Computed values

Formula & Space group & Functional & Result \\
\hline
Ca3 Po4 Sr1 & No. 221 & PBEsol & volume of the conventional unit cell 279.7 Å³; number of formula units Z 1; volume per atom 34.96 Å³ \\
As1 Os1 P1 & No. 10 & SCAN+rVV10 & volume of the conventional unit cell 93.50 Å³; number of formula units Z 2 \\
Cr4 Cu1 O8 Zn1 & No. 119 & PBEsol & volume of the conventional unit cell 279.7 Å³; number of atoms in the cell 28 \\
B4 Ca1 Hg1 O8 & No. 2 & r²SCAN & volume of the conventional unit cell (14 atoms) 163.0 Å³ \\
Cs2 Pb1 S4 Th1 & No. 10 & MACE-MPA-0+D3(BJ) (machine-learned potential) & volume of the conventional unit cell (Z = 1) 252.2 Å³ \\
SrEuPt2Ge6 & Amm2 & r²SCAN & volume of the conventional unit cell 407.2 Å³; number of atoms in the cell 20; volume per atom 20.36 Å³ \\
Pt4 V3 & No. 139 & r²SCAN & volume of the conventional unit cell (Z = 2) 201.0 Å³ \\
Lu4O5 & I212121 & r²SCAN & volume of the conventional unit cell (72 atoms) 1111 Å³ \\
Al1 Ga1 O6 Sc2 & No. 8 & PBE & volume of the conventional unit cell 228.2 Å³; number of formula units Z 2 \\
Bi2 Cd1 N8 P2 Zn3 & No. 1 & PBEsol & volume of the conventional unit cell 202.9 Å³; number of formula units Z 1; volume per atom 12.68 Å³ \\
La2CuAgSb4 & P-4m2 & r²SCAN & volume of the conventional unit cell 208.4 Å³; number of formula units Z 1 \\
Ge3 Si2 Sn1 & No. 44 & PBEsol & volume of the conventional unit cell (12 atoms) 280.7 Å³; volume per atom 23.39 Å³ \\
ordered Sn$_{1.5}$Si$_{1.5}$Pb & No. 156 & AM05 & volume of the conventional unit cell (8 atoms) 242.0 Å³ \\
Ca3 Li1 O6 Sb1 & No. 167 & r²SCAN & volume of the conventional unit cell (hexagonal axes, Z = 6) 826.3 Å³; volume per atom 12.52 Å³ \\
Pt7Ni & Fm-3m & PBEsol & volume of the conventional unit cell 466.0 Å³; number of atoms in the cell 32; volume per atom 14.56 Å³ \\
Al1 In2 N2 Sb1 & No. 156 & r²SCAN & volume of the conventional unit cell (6 atoms) 114.8 Å³ \\